* 1T-ZrS2 [No. 164]: DFT (r2SCAN) temperature derivative of the energy gap near 300 K at constant lattice parameters, from r2SCAN lattice dynamics -0.132 meV/K